Computed values

K2SrPbCl6 (P21/c) | r2SCAN+rVV10 | mean Bader basin volume V_Bader of K 21.8 Å3 | mean Bader basin volume V_Bader of Sr 18.5 Å3 | mean Bader basin volume V_Bader of Pb 23.9 Å3 | mean Bader basin volume V_Bader of Cl 36.8 Å3
Co3Al4 (R-3m) | DFT-r2SCAN | mean Bader basin volume V_Bader of Co 19.2 Å3 | mean Bader basin volume V_Bader of Al 7.1 Å3
orthorhombic Zn9Au2Zr3 (Immm) | DFT-r2SCAN | mean Bader basin volume V_Bader of Zr 15.8 Å3 | mean Bader basin volume V_Bader of Au 21.8 Å3 | mean Bader basin volume V_Bader of Zn 15.3 Å3
orthorhombic Pt2B (Pnnm) | DFT-r2SCAN | mean Bader basin volume V_Bader of Pt 16.8 Å3 | mean Bader basin volume V_Bader of B 5.8 Å3
tetragonal CuRu3Ca2Ge4 (P-4m2) | DFT-r2SCAN | mean Bader basin volume V_Bader of Ca 13.6 Å3 | mean Bader basin volume V_Bader of Ru 19.9 Å3 | mean Bader basin volume V_Bader of Cu 14.8 Å3 | mean Bader basin volume V_Bader of Ge 19.3 Å3
rhombohedral In4AuPd2Rh (R-3m) | DFT-r2SCAN | mean Bader basin volume V_Bader of Rh 18.8 Å3 | mean Bader basin volume V_Bader of Pd 18.4 Å3 | mean Bader basin volume V_Bader of Au 21.8 Å3 | mean Bader basin volume V_Bader of In 16.1 Å3
SrHfAs2 (R-3m) | DFT-r2SCAN | mean Bader basin volume V_Bader of Sr 18.9 Å3 | mean Bader basin volume V_Bader of Hf 14.6 Å3 | mean Bader basin volume V_Bader of As 32.5 Å3
orthorhombic Sn3O4 (tritin tetroxide) (Pbam) | DFT-r2SCAN | mean Bader basin volume V_Bader of Sn 19.2 Å3 | mean Bader basin volume V_Bader of O 14.6 Å3